Computed values

Formula	Space group	Functional	Result
MgTa$_2$Pd$_9$	No. 139	r2SCAN meta-GGA	volume of the unit cell (Z = 2) 367.0 Å³
Ga$_8$As$_5$Sb$_3$	No. 8	PET-OMat-S (machine-learned potential)	volume of the unit cell (32 atoms) 835.6 Å³
Ba$_8$Bi$_4$OH$_2$	No. 139	MACE-MPA-0 (machine-learned potential)	volume of the unit cell (30 atoms) 1095 Å³
PbGe$_2$H$_6$	No. 12	r2SCAN meta-GGA	volume of the unit cell (Z = 2) 232.3 Å³
ullmannite-type IrSbSe	-	r2SCAN meta-GGA	volume of the unit cell 241.8 Å³; number of formula units Z 4
KLiCd3O4	Cm	MACE-MPA-0+D3(BJ) (machine-learned potential)	volume of the unit cell (18 atoms) 275.9 Å³; volume per atom 15.33 Å³
BaLi$_2$Ga	No. 166	DFT (PBEsol)	volume of the unit cell (hexagonal axes) 316.5 Å³; number of formula units Z 3; volume per atom 26.38 Å³
Li$_2$PbPBi	No. 99	DFT (PBEsol)	volume of the unit cell (5 atoms) 118.9 Å³
Cd$_2$GeSiO$_6$	No. 14	MACE-MPA-0 (machine-learned potential)	volume of the unit cell 202.5 Å³; number of formula units Z 2
LaNbSe$_4$	No. 13	SevenNet-0+D3(BJ) (machine-learned potential)	volume of the unit cell (Z = 2) 309.8 Å³
Ca$_3$Pt$_2$	No. 127	r2SCAN meta-GGA	volume of the unit cell (10 atoms) 243.7 Å³
MgCd$_3$S$_2$Te$_2$	No. 42	r2SCAN meta-GGA	volume of the unit cell 941.3 Å³; number of formula units Z 4; volume per atom 29.42 Å³